DFT (r2SCAN) gives CaCo2Ga2 (I4/mmm) a Co NQCC (absolute value) of 19.1 MHz, a position of the highest-frequency peak in the cobalt NQR spectrum of 4.08 MHz, an electric field gradient (EFG) Vzz at gallium nuclei of 6.26 ×10²¹ V/m², a gallium electric field gradient (EFG) asymmetry parameter of 0.00, a Ga NQCC (absolute value) of 25.9 MHz and a position of the highest-frequency peak in the gallium NQR spectrum of 12.9 MHz. DFT (r2SCAN) predicts that Ca2InNSn (P4/mmm, tetragonal) has an In NQCC (absolute value) of 175 MHz, a position of the highest-frequency peak in the indium NQR spectrum of 29.2 MHz, an electric field gradient (EFG) Vzz at tin nuclei of -20.6 ×10²¹ V/m², a tin electric field gradient (EFG) asymmetry parameter of 0.00, an electric field gradient (EFG) Vzz at nitrogen nuclei of 8.46 ×10²¹ V/m² and a nitrogen electric field gradient (EFG) asymmetry parameter of 0.00. DFT (r2SCAN) gives Al8Ni4Sr (I4/mmm, tetragonal) a Ni NQCC (absolute value) of 9.75 MHz and a position of the highest-frequency peak in the nickel NQR spectrum of 5.16 MHz. r²SCAN+U gives ZnCrRhO4 (Imma) a Cr NQCC (absolute value) of 2.86 MHz, a position of the highest-frequency peak in the chromium NQR spectrum of 1.44 MHz, an electric field gradient (EFG) Vzz at rhodium nuclei of -0.98 ×10²¹ V/m² and a rhodium electric field gradient (EFG) asymmetry parameter of 0.69. DFT (r2SCAN) predicts that BaGa2Pd2Sc (P-3m1, trigonal) has a Sc NQCC (absolute value) of 8.91 MHz, a position of the highest-frequency peak in the scandium NQR spectrum of 1.91 MHz, an electric field gradient (EFG) Vzz at palladium nuclei of 8.99 ×10²¹ V/m², a palladium electric field gradient (EFG) asymmetry parameter of 0.00, a Pd NQCC (absolute value) of 144 MHz and a position of the highest-frequency peak in the palladium NQR spectrum of 43.1 MHz. r²SCAN+rVV10 gives AuBaSbSe3 (P21/m, monoclinic) a Sb NQCC (absolute value) of 82.7 MHz and a position of the highest-frequency peak in the antimony NQR spectrum of 24.4 MHz. DFT (r2SCAN) predicts that CoCrNi2 (I-4m2, tetragonal) has a Co NQCC (absolute value) of 8.80 MHz and a position of the highest-frequency peak in the cobalt NQR spectrum of 1.89 MHz. r²SCAN+U+rVV10 predicts that Cl6MnPbTl (P1, triclinic) has a Mn NQCC (absolute value) of 15.1 MHz and a position of the highest-frequency peak in the manganese NQR spectrum of 4.45 MHz. DFT (r2SCAN) predicts that AlGaSrZn2 (Imm2, orthorhombic) has a Ga NQCC (absolute value) of 7.18 MHz, a position of the highest-frequency peak in the gallium NQR spectrum of 3.67 MHz, an electric field gradient (EFG) Vzz at aluminum nuclei of -1.38 ×10²¹ V/m², an aluminum electric field gradient (EFG) asymmetry parameter of 0.33, an Al NQCC (absolute value) of 4.90 MHz and a position of the highest-frequency peak in the aluminum NQR spectrum of 1.44 MHz. DFT (r2SCAN) predicts that Ga2ZnZr2 (Fdd2, orthorhombic) has a Zn NQCC (absolute value) of 5.83 MHz, a position of the highest-frequency peak in the zinc NQR spectrum of 1.65 MHz, an electric field gradient (EFG) Vzz at gallium nuclei of 7.62 ×10²¹ V/m², a gallium electric field gradient (EFG) asymmetry parameter of 0.61, a Ga NQCC (absolute value) of 31.5 MHz and a position of the highest-frequency peak in the gallium NQR spectrum of 16.7 MHz. DFT (r2SCAN) predicts that GeHf (P63/mmc, hexagonal) has a Ge NQCC (absolute value) of 64.8 MHz and a position of the highest-frequency peak in the germanium NQR spectrum of 10.8 MHz. DFT (r2SCAN) gives Nb2MnGa3 (R-3m) a Mn NQCC (absolute value) of 7.52 MHz, a position of the highest-frequency peak in the manganese NQR spectrum of 2.24 MHz, an electric field gradient (EFG) Vzz at gallium nuclei of -7.27 ×10²¹ V/m², a gallium electric field gradient (EFG) asymmetry parameter of 0.33, a Ga NQCC (absolute value) of 30.0 MHz and a position of the highest-frequency peak in the gallium NQR spectrum of 15.3 MHz. DFT (r2SCAN) predicts that Bi2CuS5Sc (Cmc21, orthorhombic) has a Sc NQCC (absolute value) of 5.47 MHz and a position of the highest-frequency peak in the scandium NQR spectrum of 1.17 MHz. r²SCAN+U gives Ba2Gd2Co4O11 (P2/m) a Gd NQCC (absolute value) of 90.4 MHz and a position of the highest-frequency peak in the gadolinium NQR spectrum of 46.3 MHz. r²SCAN+U predicts that Al2Ba2CoF14Mn (C2/c, monoclinic) has a Co NQCC (absolute value) of 91.2 MHz, a position of the highest-frequency peak in the cobalt NQR spectrum of 19.4 MHz, an electric field gradient (EFG) Vzz at manganese nuclei of -5.99 ×10²¹ V/m², a manganese electric field gradient (EFG) asymmetry parameter of 0.67, a Mn NQCC (absolute value) of 47.8 MHz and a position of the highest-frequency peak in the manganese NQR spectrum of 13.3 MHz. DFT (r2SCAN) gives Cs3F10Re2S (I4/mmm, tetragonal) a S NQCC (absolute value) of 6.73 MHz and a position of the highest-frequency peak in the sulfur NQR spectrum of 3.37 MHz.